DFT results

Q: What does DFT (r2SCAN) give for monoclinic Ag₃Au₂ in #12?
A: The a-axis lattice constant is 9.119 Å, the cell length b is 4.132 Å and the c is 6.446 Å.

Task: estimate the DFT (r2SCAN) result for Ba2Zn4GaAl3 in P-4m2.
Answer: shortest Zn–Al distance 2.63 Å, shortest Zn–Ga distance 2.67 Å and shortest Ba–Zn distance 3.45 Å

Task: estimate the DFT (PBEsol) result for orthorhombic Ru₂WNbTa₂ in #65.
Answer: mean density of states in a window of roughly ±0.2 eV centred on EF 0.712 states/eV per atom

Q: What does r²SCAN+rVV10 give for monoclinic PdTe₂Se₂ in #12?
A: The C11 is 109 GPa, the C12 is 30.0 GPa, the C13 is 23.4 GPa, the C22 is 59.5 GPa, the C23 is 23.8 GPa and the C33 is 37.6 GPa.

Task: estimate the DFT (r2SCAN) result for tetragonal Al₈Cu₄Np in #139.
Answer: Drude plasma frequency 3.17 eV, root-mean-square Fermi velocity 5.05 ×10⁵ m/s, ρλ 26.5 ×10⁻¹⁶ Ω m², lowest free-carrier plasma energy 3.12 eV, largest principal plasma frequency 3.19 eV and resistivity–mean free path product along the best axis 26.1 ×10⁻¹⁶ Ω m²

Q: What does DFT (r2SCAN) give for tetragonal RuMn₃Ti₄ in #123?
A: The reflectance at 450 nm is 50 %, the reflectance at 550 nm is 50 %, the reflectance at 633 nm is 51 % and the reflectance at 650 nm is 51 %.

Q: What does SevenNet-0 (machine-learned potential) give for an orthorhombic barium monosilicide(010) slab in #62 (6.1 Å thick)?
A: The specific surface energy is 0.37 J/m².

Task: estimate the DFT (r2SCAN) result for rhombohedral Ti₃La₄O₁₂ in #148.
Answer: sum of the 0 K compliance matrix elements S11 and S12 2.92 1/TPa, s13(0 K) -1.15 1/TPa and s33(0 K) 5.04 1/TPa

Q: What does DFT (PBEsol) give for monoclinic Bi₂SrBaS₅ in #8 (strained +2.4% in shear between [100] and [010]) (remark: without LO-TO splitting)?
A: The highest-frequency Γ mode without LO–TO splitting is 271 cm^-1.

Task: estimate the DFT (r2SCAN) result for monoclinic Mo₂SbSe₂ in #11.
Answer: incompressibility 86 GPa

Q: What does DFT-LDA give for Zr6CrAs2 in P-62m?
A: The mean density of states in a window of roughly ±0.2 eV centred on EF is 0.885 states/eV per atom.

Q: What does DFT (r2SCAN) give for monoclinic Zn₂Ni₃La₂ in #12?
A: The reflectance at 450 nm is 57 %, the reflectance at 550 nm is 55 %, the reflectance at 633 nm is 57 % and the reflectance at 650 nm is 57 %.

Q: What does DFT (r2SCAN) give for tetragonal Al₃RhRu₂ in #123?
A: The C11 is 360 GPa, the C12 is 153 GPa, the C13 is 145 GPa, the C33 is 369 GPa, the C44 is 127 GPa and the C66 is 137 GPa.

Q: What does AM05 give for rock-salt nickel oxide?
A: The elastic stiffness coefficient c33 is 381 GPa, the elastic stiffness coefficient c44 is 50.4 GPa and the elastic stiffness coefficient c66 is 50.4 GPa.
Measurements on it find a C44 of 105 GPa (NaCl-type, 296 K).

Task: estimate the hybrid DFT (HSE06) result for LaInPO in R-3m.
Answer: calculated band gap 2.41 eV

Task: estimate the r²SCAN+rVV10 result for Na2LiNp3Se6 in C2/m.
Answer: effective density of states for holes at T = 300 K 4.7e+19 cm^-3, valence-band separation Ev1 − Ev2 within the VBM spin channel 0.09 eV and magnitude of the VBM offset between spin channels 1.71 eV

Task: estimate the DFT (r2SCAN) result for rhombohedral Ba₇ScB₆O₁₈ in #148.
Answer: shear modulus G 27.6 GPa, elastic modulus 72.0 GPa, Poisson's ratio (μ) 0.31, ρ 4.69 g cm⁻³, bulk modulus of elasticity 59.6 GPa and universal elastic anisotropy index 0.25

Task: estimate the r²SCAN+rVV10 with HSE06 band edges result for a film of ferroelectric orthorhombic ZrO₂(210) on CaCO₃(101̄1).
Answer: valence band offset (film relative to the substrate) 0.06 eV and conduction band offset (film relative to the substrate) -1.57 eV

Q: What does r²SCAN+rVV10 give for orthorhombic germanium diselenide in #72?
A: The average Bader volume of Ge is 15.3 Å3 and the average Bader volume of Se is 35.9 Å3.

Q: What does DFT (r2SCAN) give for cubic Hg₃OCl₄ in #198 (remark: without LO-TO splitting)?
A: The highest-frequency Γ mode without LO–TO splitting is 589 cm^-1.

Q: What does r²SCAN with HSE06 band edges give for interstitial Si in 3C-silicon carbide in #216 (remark: further charges may be stable)?
A: The trap level Et − Ev (4+/3+) is 1.31 eV, the trap depth Ec − Et (4+/3+) is 0.92 eV, the trap level Et − Ev (3+/2+) is 1.63 eV, the trap depth Ec − Et (3+/2+) is 0.60 eV, the trap level Et − Ev (2+/0) is 2.11 eV and the trap depth Ec − Et (2+/0) is 0.12 eV.

Q: What does DFT (r2SCAN) give for iridium-193 Mössbauer spectra of rhombohedral GaZn₂IrSc₄ in #166?
A: The Ir isomer shift δ (vs. Ir metal) is 1.83 mm/s.

Task: estimate the hybrid DFT (HSE06) result for Li2Mn3SbO8 in C2/m.
Answer: calculated smallest direct band-gap energy Eg,dir 2.36 eV and calculated energy gap including spin-orbit interaction 2.09 eV

Q: What does HSE06 with spin-orbit coupling give for monoclinic BaTe₂F₁₀ in #15?
A: The calculated band gap is 6.46 eV.

Q: What does hybrid DFT (HSE06) give for AuYO2 in R-3m?
A: The calculated band gap is 3.60 eV.

Q: What does DFT (r2SCAN) give for monoclinic BiIn₂Ba₈ in #12?
A: The Drude plasma frequency is 1.23 eV, the root-mean-square Fermi velocity is 2.50 ×10⁵ m/s, the ρλ is 87.5 ×10⁻¹⁶ Ω m², the lowest free-carrier plasma energy is 1.03 eV, the largest principal plasma frequency is 1.49 eV and the resistivity–mean free path product along the best axis is 65.2 ×10⁻¹⁶ Ω m².

Task: estimate the Boltzmann equation in r²SCAN+rVV10 result for rhombohedral Ga₄HgAs₄Se in #160.
Answer: coherence fraction κC/(κP + κC) at 300 K from r2SCAN BTE calculations 4.23 %, κL anisotropy (max/min) at 300 K from the r²SCAN phonon BTE 5.64, lattice thermal conductivity along the least conductive direction at 300 K (BTE, r2SCAN) 0.91 W m-1 K-1, mean relative phonon linewidth at 300 K (BTE, r2SCAN) 3.67 % and isotropically averaged lattice contribution to the thermal conductivity at 300 K (vdW-corrected r2SCAN) 3.71 W m-1 K-1

Q: What does AM05 give for a rhombohedral RuKO₃(101̄1) slab in #166 (17.9 Å thick)?
A: The mean density of states in a window of roughly ±0.2 eV centred on EF is 0.489 states/eV per atom.

Task: estimate the DFT (PBEsol) result for chalcopyrite ZnSnN2 in I-42d (+1% uniaxial strain along [001]).
Answer: strain-induced change in total energy 0.440 meV atom⁻¹ and uniaxial stress (tension positive) 1.121 GPa

Q: What does AMSET without the carriers' screening of phonons (r²SCAN's bands fitted to HSE06's, with spin-orbit coupling) give for As2Te2Se in P21/c (temperature: 600, bands: hse06, carriers: electrons, doping: 19)?
A: The μn at 600 K from AMSET is 37 cm²/(V s), the AMSET electron mobility along the second-best axis at 600 K is 19 cm²/(V s), the polar optical phonon (POP) fraction of intrinsic electron scattering at 600 K is 92 %, the electron POP scattering rate at 600 K (undoped crystal) is 73.4 per ps, the μn from AMSET at 600 K and 10¹⁹ electrons/cm³ is 32 cm²/(V s) and the electrical conductivity σ calculated with AMSET for 10¹⁹ cm⁻³ electron doping at 600 K is 51 S/cm.

Task: estimate the r²SCAN+U result for tetragonal CuSr₂AtO₆ in #87.
Answer: main component Vzz of the EFG tensor at Sr -4.54 ×10²¹ V/m², quadrupole asymmetry parameter for strontium 0.00, magnitude of CQ(Sr) 33.5 MHz, highest-frequency Sr NQR line 5.58 MHz, main component Vzz of the EFG tensor at Cu -15.8 ×10²¹ V/m² and quadrupole asymmetry parameter for copper 0.00

Task: estimate the DFT (r2SCAN) result for tetragonal ordered Mg₀.₂Cd₀.₈O in #82.
Answer: C11 132 GPa, C12 94.4 GPa, C13 105 GPa, C33 125 GPa, C44 36.2 GPa and C66 27.1 GPa